r2SCAN predicts that monoclinic Sr3B2S6 (C2/c) (calculated at 300 K) has a median free path (heat carriers) of 17 nm, a median speed (heat carriers) of 2.5 km/s and a median lifetime (heat carriers) of 6.5 ps.

r2SCAN+rVV10 with HSE06 band edges predicts that tetragonal ThOTe(001)/trigonal BaZnO2(01-12) has a valence offset (film less substrate) of 2.65 eV and a conduction offset (film less substrate) of -0.79 eV.

r2SCAN predicts that orthorhombic Lu7YO12 (I212121) has an electronic permittivity of 3.86, an ionic permittivity of 8.81, a refractive index of 1.96, a birefringence of 0.002, a reflectance below the gap of 0.106 and an electronic polarisability of 32.7 Å³ per formula unit.

r2SCAN+rVV10 predicts that a (010)-oriented surface of monoclinic SrLaI4 (C2/c) (2 I termination above Sr) has a tensile surface stress averaged over directions of 0.0 N/m.

r2SCAN predicts that orthorhombic Sc3Ga5 (Cmcm) has a nearest neighbours (Ga–Ga) of 2.61 Å and a nearest neighbours (Sc–Ga) of 2.72 Å.

r2SCAN+rVV10 predicts that a-Ge17Se83 (at.%) (remark: a learned potential made the glass) has a harmonic heat capacity (100 K) of 0.221 J/(g K), a harmonic heat capacity (150 K) of 0.263 J/(g K), a harmonic heat capacity (200 K) of 0.285 J/(g K), a harmonic heat capacity (250 K) of 0.296 J/(g K), a harmonic heat capacity (300 K) of 0.303 J/(g K) and a harmonic heat capacity (400 K) of 0.310 J/(g K).

r2SCAN+U+rVV10 gives monoclinic ZnCo2Cl6 (C2/c) an energy above hull of 62 meV/atom and a density of 2.98 g/cm³.

PBEsol gives In3Al5PAs7 (Pm) a volume of 24.4 Å³/atom.

r2SCAN predicts that orthorhombic Y2RuIrGe2 (Pmc21) has a states at Fermi level with spin-orbit coupling of 0.44 per eV per atom.

rev-vdW-DF2 predicts that cubic ScIrSn (F-43m) has a lowest optical phonon at the zone centre (negative if imaginary) of 132.2 cm⁻¹.

HSEsol gives monoclinic BaSnS2 (P21/c) a formation energy of -1.45 eV/atom.

r2SCAN predicts that monoclinic Sr2PtGa (P21/m) has a states at Fermi level with spin-orbit coupling of 0.57 per eV per atom.

r2SCAN+rVV10 with HSE06 band edges gives the Al_Mg defect in orthorhombic Ba2MgBi2 (Cmc21) (Δμ at the growth limit of lowest defect ΔH_f) a formation energy with Fermi level at valence band top (charge +1) of -0.10 eV and a formation energy with Fermi level at valence band top (charge 0) of 0.84 eV.

PBEsol + spin-orbit coupling predicts that tetragonal LaPtAuGa2 (P4/nmm) has a resistivity at 300 K (a) of 39 μΩ cm and a resistivity at 300 K (c) of 180 μΩ cm.

OFR2 gives trigonal Mg2Y2LuIn (P-3m1) a volume of 25.6 Å³/atom.

r2SCAN gives Hf2MnAl3 (P63/mmc) a magnetic moment of 0.00 μB/atom.

r2SCAN+rVV10 predicts that triclinic C24H32Lu2O22 (P-1) has a calculated band gap of 3.44 eV.

r2SCAN gives hexagonal TiPdSb (P-62m) an electrons per atom (filled shells, Sb 5p) of 3.7 and a band centre from the Fermi level (filled shells, Sb 5p) of -4.19 eV.

r2SCAN with HSE06 band edges predicts that the Be_B defect in triclinic Sr2Sc2(B2O5)(BO3)2 (P-1) (lattice site 2i, frac. coords [0.15, 0.84, 0.9]) (remark: further charges may be stable) has an emission width at 300 K (electron capture at charge 0) of 0.80 eV.

GW (G0W0@r2SCAN) gives orthorhombic Li3NbO4 (Pmn21) a calculated least direct gap of 8.43 eV, a quasiparticle weight at valence top of 0.77, a quasiparticle weight at conduction bottom of 0.85, a calculated band gap with spin-orbit coupling of 8.19 eV and a calculated least direct gap with spin-orbit coupling of 8.41 eV.

r2SCAN+rVV10 with HSE06 band edges gives the N_Se defect in monoclinic GaSe (C2/m) (lattice site 4i, frac. coords [0.34, 0, 0.32]) an emission width at 300 K (electron capture at charge 0) of 0.30 eV.

GFN1-xTB (tight binding) predicts that the Al_Ge defect in monoclinic GeSi4C5 (C2) (1 out of 4) has a calculated widest gap near the Fermi level of 0.338 eV and a calculated gap between filled and empty levels of 0.000 eV.

r2SCAN+rVV10 predicts that tetragonal Rb3MgI5 (I4/mcm) has an electrons per atom (filled shells, Rb 4p) of 6.0, a band centre from the valence band top (filled shells, Rb 4p) of -10.23 eV, an electrons per atom (filled shells, I 5p) of 5.7 and a band centre from the valence band top (filled shells, I 5p) of -1.43 eV.

HSE06 predicts that NiAs-type BaO (P63/mmc) (-3% (11-20) biaxial strain) has a lowest optical phonon at the zone centre (negative if imaginary) of 83.73 cm⁻¹.

r2SCAN+rVV10 gives Cs3InU3S8 (R-3m) a formation energy of -1.60 eV/atom.

r2SCAN gives orthorhombic Sc2CuSe (Cmcm) a mean Bader charge (Sc) of 1.55 e, a mean Bader charge (Cu) of -1.60 e and a mean Bader charge (Se) of -1.51 e.

r2SCAN+U predicts that monoclinic MgFeSnF6 (C2) has a magnetic moment of 0.44 μB/atom.

HSE06 predicts that monoclinic Rb2CO3 (P21/c) has a calculated band gap of 5.31 eV.

r2SCAN predicts that tetragonal MoRh2Zn (P4/mmm) has a phonon energy below which half of the resistivity at 77 K lies of 16 meV.

PBEsol predicts that tetragonal La2Zn5Sn3 (P-4m2) (remark: without LO-TO splitting) has a highest zone-center phonon of 212 cm-1.

r2SCAN gives orthorhombic ZrCrCo (Amm2) (remark: metallic, and in good metals electrons carry most of the heat) a bulk over shear modulus of 2.31, a longitudinal sound speed of 4.86 km/s, a transverse sound speed of 2.55 km/s, a mean sound speed of 2.85 km/s, a Debye temperature of 342 K and a minimum lattice thermal conductivity of 0.90 W/(m K).

r2SCAN predicts that hexagonal Mg14ZrBi (P-6m2) has a mean Bader basin volume (Mg) of 17.0 Å³, a mean Bader basin volume (Zr) of 74.9 Å³ and a mean Bader basin volume (Bi) of 52.1 Å³.